NiCuAsO (space group P4/nmm) / r2SCAN / volume of the unit cell (8 atoms) 122.4 Å³
tetragonal Ta2CoOsIr4 (space group P4/mmm) / r2SCAN / volume of the unit cell (Z = 1) 115.8 Å³
Sr2HfSnO6 (space group I4/m) / RPBE / volume of the unit cell 284.5 Å³ / number of atoms in the cell 20
monoclinic GaAlBNAs2 (space group Cm) / HSE06 / volume of the unit cell 377.9 Å³ / number of atoms in the cell 24 / volume per atom 15.75 Å³
tetragonal Ni4SnBi (space group I4/mmm) / r2SCAN / volume of the unit cell 384.7 Å³ / number of atoms in the cell 24 / volume per atom 16.03 Å³
rhombohedral trinickel carbide (space group R-3c) / PW91 / volume of the unit cell (hexagonal axes, Z = 6) 237.4 Å³
half-Heusler ScPdSb (space group F-43m) / r2SCAN / volume of the unit cell (Z = 4) 255.0 Å³
hexagonal Mg4PoSe3 (space group P-6m2) / r2SCAN+rVV10 / volume of the unit cell 178.6 Å³ / number of atoms in the cell 8